At the DFT (PBEsol) level, MgNi3O4 (Pm-3n) shows a unit-cell volume of 146.2 Å³ and a number of atoms in the cell of 16.